Within PBE+U, K3Mn2NiF9 in P6_3/mmc, #194 is found to have a net magnetic moment of 0.00 μB per formula unit.
Within DFT (r2SCAN), RhCoAl2 in Pm-3m is found to have a magnetic moment per formula unit of 0.34 μB.
Ti3Br8 in C2, #5 was studied in r2SCAN+rVV10, where its total magnetic moment equals 0.00 μB per formula unit.
Within optB86b-vdW, Mg5Sb2Te2 in R-3m is found to have a total magnetic moment per formula unit of 0.00 μB.
Within PBEsol+SOC, MoZr2Se3Te3 in Cm, #8 (remark: not the ground state) is found to have a total spin moment per formula unit of 1.46 μB.
Within PBE+U, SrCr2O5 in C2/m, #12 (remark: another spin order may be lower) is found to have a total magnetic moment of 4.0 μB/formula unit.
Within HSE12s, VGaF6 in R-3 is found to have a net moment per formula unit of 2.0 μB.
Within DFT (PBEsol), Zr2OsCo3 in R-3m, #166 is found to have a magnetic moment of 0.94 μB/formula unit.
UAu2Sn in I4/mmm was studied in DFT (r2SCAN), where its magnetic moment per formula unit equals 0.00 μB.
Within r2SCAN+rVV10, potassium zirconate in C2/m, #12 is found to have a net magnetic moment of 0.00 μB/formula unit.
BiCu23GaAs7S32 in Cm, #8 was studied in r2SCANh, where its total magnetic moment per formula unit equals 0.00 Bohr magnetons.
NaTaO3 in Fd-3m was studied in r2SCAN+rVV10, where its net moment equals 0.00 μB/formula unit.
Pd2NiZn in Pmm2, #25 was studied in DFT (PBEsol), where its magnetic moment equals 0.40 μB per formula unit.
NbNOF6 in P4_2cm, #101 was studied in r2SCAN+rVV10, where its total spin moment equals 0.00 μB per formula unit.
Li26AgBi9 in P-62m, #189 was studied in r2SCAN+rVV10, where its magnetic moment equals 0.00 μB per formula unit.
Within r2SCAN+rVV10, K3Ta7O19 in P63/m is found to have a net magnetisation of 0.00 μB per formula unit.